{"formula": "TaMo3Ga2C2", "sg": "P3m1, no. 156", "xc": "r²SCAN", "volume of the unit cell (8 atoms) [Å³]": 108.0}
{"formula": "Ga4SbAs3", "sg": "P-43m, no. 215", "xc": "r2SCAN+D3(BJ)", "volume of the unit cell [Å³]": 191.2, "number of formula units Z": 1}